[r2SCAN+rVV10] La2BaSe4 [I-42d]: E(VB) − E(VB−1) = 0.00 eV